DFT results

I4/mmm Ca4Sb2O(001) on R-3m Ba2PCl(10-14) was studied in r²SCAN+rVV10 with HSE06 band edges, where its valence offset (film less substrate) equals 0.833 eV and its conduction offset (film less substrate) equals 0.382 eV.
Within r²SCAN+rVV10 with HSE06 band edges, Pa-3 FeS2(100) on Pm-3m K3AuO(100) is found to have a valence offset (film less substrate) of -1.47 eV and a conduction offset (film less substrate) of -0.64 eV.
the MoO3(100)/ScF3(110) heterojunction was studied in r²SCAN+rVV10 with HSE06 band edges, where its valence offset (film less substrate) equals 1.78 eV and its conduction offset (film less substrate) equals -3.80 eV.
Within r²SCAN+rVV10 with HSE06 band edges, the BeSe(100)/Te(10-10) heterojunction is found to have a valence offset (film less substrate) of -0.31 eV and a conduction offset (film less substrate) of 2.61 eV.
the As2Te3(001)/Ag2BaSnSe4(010) heterojunction was studied in r²SCAN+rVV10 with HSE06 band edges, where its valence offset (film less substrate) equals 0.07 eV and its conduction offset (film less substrate) equals -0.13 eV.
Within r²SCAN+rVV10 with HSE06 band edges, P21/c Ba2Bi2O5(100) on P42/nmc ZrO2(101) is found to have a valence offset (film less substrate) of 1.50 eV and a conduction offset (film less substrate) of -1.47 eV.
Within r²SCAN+rVV10 with HSE06 band edges, Fd-3m Si(111) on P63/mmc Li3P(0001) is found to have a valence offset (film less substrate) of 0.49 eV and a conduction offset (film less substrate) of 0.32 eV.
Within r²SCAN+rVV10 with HSE06 band edges, the La4Ti3O12(0001)/WSe2(0001) heterojunction is found to have a valence offset (film less substrate) of -1.56 eV and a conduction offset (film less substrate) of 1.52 eV.
Within r²SCAN+rVV10 with HSE06 band edges, the Rb2HgO2(101)/YF3(111) heterojunction is found to have a valence offset (film less substrate) of 4.96 eV and a conduction offset (film less substrate) of -1.96 eV.
Within r²SCAN+rVV10 with HSE06 band edges, the TlBiS2(0001)/TlErS2(0001) heterojunction (remark: 4f levels left out) is found to have a valence offset (film less substrate) of 0.0631 eV and a conduction offset (film less substrate) of -1.35 eV.
Within r²SCAN+rVV10 with HSE06 band edges, the SrS(100)/cubic SrZrO3(100) heterojunction is found to have a valence offset (film less substrate) of 1.63 eV and a conduction offset (film less substrate) of 0.200 eV.
Ia-3 Gd2O3(110) on Fm-3m Na2S(110) was studied in r²SCAN+rVV10 with HSE06 band edges (remark: 4f levels left out), where its valence offset (film less substrate) equals -0.69 eV and its conduction offset (film less substrate) equals 1.12 eV.
Within r²SCAN+rVV10 with HSE06 band edges, the Bi2Se3O10(100)/ZnAs2(100) heterojunction is found to have a valence offset (film less substrate) of -4.46 eV.
Within r²SCAN+rVV10 with HSE06 band edges, the PbTe(100)/In2O3(100) heterojunction is found to have a valence offset (film less substrate) of 2.66 eV and a conduction offset (film less substrate) of 0.447 eV.
Within r²SCAN+rVV10 with dielectric-dependent hybrid r²SCAN band edges, I-42d CdSnAs2(110) on F-43m InAs(110) (remark: not checked against measurements) is found to have a valence offset (film less substrate) of 0.04 eV and a conduction offset (film less substrate) of -0.06 eV.
Within r²SCAN+rVV10 with HSE06 band edges, the LaSF(001)/NaCl(100) heterojunction is found to have a valence offset (film less substrate) of 1.82 eV and a conduction offset (film less substrate) of -2.52 eV.
Within hybrid DFT (HSE06), the InGaAs2(112) [zincblende (110)]/AgInSe2(110) heterojunction, lattice match 2 (remark: not checked against measurements) is found to have a valence offset (film less substrate) of 0.54 eV and a conduction offset (film less substrate) of 0.24 eV.
Within r²SCAN+rVV10 with HSE06 band edges, the SrTe(100)/ThNiSn(100) heterojunction is found to have a valence offset (film less substrate) of -1.51 eV and a conduction offset (film less substrate) of 0.45 eV.
Within r²SCAN+rVV10 with HSE06 band edges, the InN(11-20)/Ba2ZnAs2(110) heterojunction is found to have a valence offset (film less substrate) of -1.12 eV and a conduction offset (film less substrate) of -1.55 eV.
the LiB3O5(100)/AlN(11-20) heterojunction was studied in r²SCAN+rVV10 with HSE06 band edges, where its valence offset (film less substrate) equals -2.27 eV and its conduction offset (film less substrate) equals 0.51 eV.
Within r²SCAN+rVV10 with HSE06 band edges, the GaP(110)/BiFeO3(11-20) heterojunction is found to have a valence offset (film less substrate) of 1.74 eV and a conduction offset (film less substrate) of 0.572 eV.
the PdS2(001)/ZnSe(100) heterojunction was studied in r²SCAN+rVV10 with HSE06 band edges, where its valence offset (film less substrate) equals -0.09 eV and its conduction offset (film less substrate) equals -1.53 eV.
the Ca3WO6(010)/TlBr(110) heterojunction was studied in r²SCAN+rVV10 with HSE06 band edges, where its valence offset (film less substrate) equals -1.15 eV and its conduction offset (film less substrate) equals 1.62 eV.
Within r²SCAN+rVV10 with HSE06 band edges, the SnF4(001)/Ga2AsP(001) [zincblende (100)] heterojunction is found to have a valence offset (film less substrate) of -6.07 eV and a conduction offset (film less substrate) of -2.29 eV.